At the HSE12s level, In$_{2}$Pd [I4/mcm] shows a min. optical phonon freq. at Γ (imag. as negative) of 77.56 cm^-1. According to DFT-HSE06, a cadmium dopant on a magnesium site (Cd$_\text{Mg}$) in Mg$_{2}$NiPd [P4/mmm] (1 of 16 replaced) has an average DOS within approximately ±0.4 eV of the Fermi level of 0.271 states/eV per atom. According to DFT-HSE06, Al$_{3}$CoCu$_{8}$Ti$_{4}$ [P4/mmm] (at 8 GPa) (remark: doubtful: the cell isn't fully relaxed) has a mean atomic volume of 13.0 A^3/atom. According to r²SCAN+U shifted to the HSE06 gap, Sr2CrOsO6 [R-3] has a refractive index in the long-wavelength limit of 2.34, an ε$_{∞}$ of 5.49, a refractive index at 589 nm of 2.48, a birefringence Δn at long wavelengths of 0.012, a Δn at 589 nm of 0.013 and a direct absorption onset at α = 1 μm⁻¹ of 3.18 eV. At the r²SCAN+U level, Al$_{4}$Cr$_{2}$O$_{9}$ [P-3c1] (remark: without LO-TO splitting) shows a highest Γ-point phonon frequency of 816 cm^-1. According to r²SCAN and r²SCAN+rVV10, CaSb$_{2}$Sr$_{2}$ [P-3m1] has an ε$_{∞}$ of 8.32, a phonon contribution to the static permittivity of 7.36, an index of refraction (n) of 2.88, a refractive index anisotropy (Δn) of 0.057, a sub-bandgap reflectance of 0.235 and an electronic polarizability α$_{e}$ of 30.8 Å³ per formula unit. At the DFT-r2SCAN level, Fe2MnSi [Fm-3m] shows a volume-normalized absorption cross section of a small nanosphere in water (400–700 nm) of 8.2 μm²/μm³ and a volume-normalized absorption cross section of a small nanosphere in water (700–1350 nm) of 4.7 μm²/μm³. According to r²SCAN+rVV10, trigonal SiO$_{2}$(01-11)/tetragonal AlInAs$_{2}$(100) [zincblende (110)] has a minimum interfacial distance of 1.72 Å. At the r²SCAN + SOC level, electrons in Cs2Hg3S4 [Ibam] shows a thermoelectric power (TEP) at 900 K with doping of 1e+18 per cubic centimetre of -498 uV/K, a thermoelectric power (TEP) at 900 K with doping of 1e+19 per cubic centimetre of -303 uV/K and a thermoelectric power (TEP) at 900 K with doping of 1e+20 per cubic centimetre of -130 uV/K. At the DFT-r2SCAN level, CNPt$_{2}$V$_{4}$ [P-3m1] shows a DOS at the Fermi level of 0.62 per eV per atom. At the r²SCAN and r²SCAN+rVV10 level, Br$_{7}$Nb$_{3}$S [P3m1] (remark: signs depend on the cell's orientation) shows an electro-optic tensor element r$_{33}$ of 25.1 pm/V, an electro-optic tensor element r$_{51}$ of -3.34 pm/V, an electro-optic tensor element r$_{13}$ of -2.26 pm/V and an electro-optic tensor element r$_{22}$ of -0.15 pm/V. According to DFT-HSE06, Sn on N's site in spinel Sn3N4 [Fd-3m] has a transition level ε(3+/2+) measured from the VBM of 1.57 eV, a transition level ε(3+/2+) measured down from the CBM of 0.07 eV, a transition level ε(2+/+) measured from the VBM of 1.60 eV, a transition level ε(2+/+) measured down from the CBM of 0.03 eV, a transition level ε(+/0) measured from the VBM of 1.64 eV and a transition level ε(+/0) measured down from the CBM of 0.00 eV.